[HSE06] amorphous titanium-oxygen (33.3 at.% Ti and 66.7 at.% O), H_O, mean over sites (remark: this method missed its lab check; a learned potential made the glass): vertical level above valence band (charge 0 to +1) = 2.60 eV, vertical level below conduction band (charge 0 to +1) = 1.64 eV
[HSE06] amorphous TeO2, interstitial O, mean over sites (remark: this method missed its lab check; a learned potential made the glass): vertical level above valence band (charge -1 to -2) = 2.54 eV, vertical level below conduction band (charge -1 to -2) = 1.38 eV
[HSE06] amorphous lanthanum-aluminum-oxygen (20 at.% La, 20 at.% Al and 60 at.% O), Ga_La, mean over sites (remark: this method missed its lab check; a learned potential made the glass): vertical level above valence band (charge -1 to 0) = 1.90 eV, vertical level below conduction band (charge -1 to 0) = 3.37 eV, vertical level above valence band (charge -1 to -2) = 5.13 eV, vertical level below conduction band (charge -1 to -2) = 0.14 eV, vertical level above valence band (charge -2 to -1) = 1.72 eV, vertical level below conduction band (charge -2 to -1) = 3.55 eV